r2SCAN meta-GGA run on RuZr [R-3m] finished: mean linear thermal expansion coefficient at 300 K = 6.173 10⁻⁶/K, mean Grüneisen parameter at 300 K = 1.579, heat capacity at constant pressure at 300 K = 47.76 J/(mol K), entropy at 298.15 K = 62.54 J/(mol K)
r2SCAN meta-GGA run on lime (CaO) finished: mean linear thermal expansion coefficient at 300 K = 10.95 10⁻⁶/K, mean Grüneisen parameter at 300 K = 1.544, heat capacity at constant pressure at 300 K = 42.42 J/(mol K), entropy at 298.15 K = 39.08 J/(mol K); vs experiment: linear thermal expansion coefficient 12.6 10⁻⁶/K (cubic), Grüneisen parameter 1.31, heat capacity 42.8 J/(mol K), standard entropy 38.2 J/(mol K) (lime)